Simulation summary

- MnFe (space group P4/nmm): DFT-r2SCAN unit-cell volume (4 atoms) 51.52 Å³, volume per atom 12.88 Å³